DFT results

When the scandium nickel germanide ScNi5Ge2 (Immm) is calculated with r2SCAN, the convex hull distance ΔE_hull is 81 meV/atom, the cohesive energy per atom is 4.76 eV/atom, the total density of states (TDOS) at E_F is 0.60 per eV per atom, the γ_band is 11.28 mJ/(mol K²) and the mass per unit volume is 7.66 g/cc.
When intermetallic LiAu2 (Cmcm) is calculated with r2SCAN, the convex hull distance ΔE_hull is 1 meV/atom, the cohesive energy per atom is 3.23 eV/atom, the total density of states (TDOS) at E_F is 0.21 per eV per atom, the γ_band is 1.47 mJ/(mol K²), the mass per unit volume is 13.77 g/cc and the SOC-corrected formation energy is -0.428 eV/atom.